{"formula": "LiCaAs", "sg": "Pnma", "xc": "r²SCAN", "F_vib(50 K) [meV/atom]": 40, "F_vib(100 K) [meV/atom]": 37, "F_vib(200 K) [meV/atom]": 22, "F_vib(298 K) [meV/atom]": -3, "F_vib(600 K) [meV/atom]": -121, "F_vib(1000 K) [meV/atom]": -335}
{"formula": "LiAlTe2", "sg": "I-42d", "case": "electrons", "xc": "r²SCAN with spin–orbit coupling", "maximum PF/τ at 300 K [×10¹⁰ W/(m K² s)]": 10, "maximum PF/τ at 600 K [×10¹⁰ W/(m K² s)]": 37, "maximum PF/τ at 900 K [×10¹⁰ W/(m K² s)]": 66}
{"formula": "alpha-MoMnO4", "sg": "C2/m", "xc": "vdW-DF2", "theoretical minimum vertical gap between the valence and conduction bands [eV]": 1.51}
{"formula": "Cu2SiO4", "sg": "I41/a", "xc": "r²SCAN", "formation energy [eV atom⁻¹]": -1.6}
{"formula": "Sb3AsSeS2", "sg": "Cm", "xc": "DFT-LDA", "formation energy [eV atom⁻¹]": 0.0}
{"formula": "Al3BeLiSi33C36", "sg": "Cm", "xc": "r²SCAN", "Young modulus [GPa]": 450}
{"formula": "SbSe2", "sg": "C2/m", "xc": "r²SCAN+rVV10", "average frequency weighted by the Sb partial VDOS [cm-1]": 103, "average frequency weighted by the Se partial VDOS [cm-1]": 130}
{"formula": "kawazulite (Bi2Te2Se)", "case": "+1.8% [11-20]/[1-100] shear strain", "xc": "GFN1-xTB (tight binding)", "lowest optical-branch frequency at the BZ center (negative for an imaginary mode) [cm-1]": 40.92}
{"formula": "YIrSn", "sg": "Pnma", "xc": "r²SCAN", "product of resistivity and electron mean free path along the least favourable axis [×10⁻¹⁶ Ω m²]": 31.2}
{"formula": "ScGaSrS4", "sg": "P4/nbm", "xc": "HSE", "lowest optical-branch frequency at the BZ center (negative for an imaginary mode) [cm-1]": 46.22}
{"formula": "Al3GaFe4", "sg": "Pmmm", "xc": "r²SCAN+DMFT at 600 K with a fixed double counting, paramagnetic", "gap in the paramagnetic DMFT spectral function [eV]": 0.0, "largest single-axis instantaneous local moment from dynamical mean-field theory [μB]": 2.14, "long-time local moment from DMFT [μB]": 1.55}
{"formula": "BaFe2O4", "sg": "Cmc21", "xc": "r²SCAN", "maximum local magnetic moment [μB]": 3.48, "saturation magnetic polarisation Js [T]": 0.00, "E(lowest non-FM order) − E(FM) [meV per magnetic atom]": -452, "measured": "ordered moment 4.58 μB (for Fe)"}
{"formula": "Mg2Ba3Sb4", "sg": "C2/m", "xc": "r²SCAN with spin–orbit coupling", "remark": "The undoped crystal's own electrons and holes change the coefficient by 10 μV/K or more up to 10²⁰ per cm³ at 300 K, up to 10²⁰ at 600 K and up to 10²⁰ at 900 K, and the second set's often at heavier doping and lower temperature too. Those values, of which some even have their sign reversed, hang on the overlap, and on giving electrons and holes the same relaxation time. r2SCAN can close a real gap. HSE06 gives these bands no gap", "S (undoped, highest-σ direction, 300 K) [μV K⁻¹]": -33, "S (undoped, highest-σ direction, 600 K) [μV K⁻¹]": -63, "S (undoped, highest-σ direction, 900 K) [μV K⁻¹]": -77, "thermoelectric power of the undoped crystal along its second-best conducting axis at 600 K [μV K⁻¹]": 33, "thermoelectric power of the undoped crystal along its second-best conducting axis at 900 K [μV K⁻¹]": 39}
{"formula": "Cr3Ta2Si", "sg": "R-3m", "xc": "r²SCAN", "remark": "metallic, and in good metals electrons carry most of the heat", "B/G": 1.76, "longitudinal elastic wave velocity (vl) [km/s]": 6.35, "transverse wave speed cT [km/s]": 3.61, "vm [km/s]": 4.01, "θD [K]": 500, "minimum lattice thermal conductivity [W/m·K]": 1.3}
{"formula": "IrNi3Zr4", "sg": "Pmm2", "xc": "r²SCAN", "first-neighbor distance r(Ni–Ni) [Å]": 2.62, "minimum zirconium–nickel bond distance d_min [Å]": 2.68, "minimum zirconium–iridium bond distance d_min [Å]": 2.70}
{"formula": "4H-SiC", "sg": "P63mc", "case": "Nb on C's site, site 2a at 0 0 0.19", "xc": "HSE", "ZPL (e⁻ capture at q = +2) [eV]": 1.70}
{"formula": "Mn3NiCu2O8", "sg": "R-3m", "case": "T/K = 300", "xc": "r²SCAN+U", "intragranular κ_lat along the a axis (grain size 100 nm) [W/m·K]": 3.7, "single-grain lattice thermal conductivity κl (b axis, 100 nm grain) [W/m·K]": 3.7, "single-grain lattice thermal conductivity κl (c axis, 100 nm grain) [W/m·K]": 4.0}
{"formula": "ScBiO4", "sg": "Cmmm", "xc": "r²SCAN+rVV10", "formation energy [eV atom⁻¹]": -2.2}
{"formula": "GeTiO3", "sg": "P4mm", "case": "at the lattice parameters of GeZrO3", "xc": "HSE06+BSE", "Eb^exc of the direct-exciton ground state [eV]": 0.734, "reflectivity at 589 nm [%]": 18.38, "n(589 nm)": 2.501}
{"formula": "Hf4GeSi", "sg": "I422", "xc": "r²SCAN", "Hf 5d partial density of states at the Fermi level per eV per Hf atom": 0.47, "Ge 4s partial density of states at the Fermi level per eV per Ge atom": 0.013, "Ge 4p partial density of states at the Fermi level per eV per Ge atom": 0.079, "Si 3p partial density of states at the Fermi level per eV per Si atom": 0.093}
{"formula": "BiGeTe3", "sg": "P-31m", "xc": "r²SCAN+rVV10", "compression modulus [GPa]": 24}
{"formula": "CsPuSnF6", "sg": "P1", "xc": "r²SCAN", "electron DOS mass mde [m_e]": 14, "effective density of states in the conduction band at 300 K [cm⁻³]": 1.4e+21, "energy difference from the first conduction band to the next with the same spin [eV]": 0.17, "E_CBM(opposite spin) − E_CBM [eV]": 1.22, "hole DOS effective mass [m_e]": 24, "hole effective density of states (Nv) at 300 K [cm⁻³]": 2.9e+21}
{"formula": "RhCo4", "sg": "I4/m", "xc": "r²SCAN", "elastic modulus c11 [GPa]": 349, "elastic modulus c12 [GPa]": 124, "elastic modulus c13 [GPa]": 171, "elastic modulus c33 [GPa]": 288, "elastic modulus c44 [GPa]": 150, "elastic modulus c66 [GPa]": 82.4}
{"formula": "ZnO/MgZnO (6.25% Mg) interface grown on ZnO(0001)", "xc": "HSE06 with spin–orbit coupling", "ΔEc (Mg0.0625Zn0.9375O relative to ZnO) [eV]": 0.0955, "theoretical band gap Eg of ZnO [eV]": 2.47, "theoretical band gap Eg of Mg0.0625Zn0.9375O [eV]": 2.61}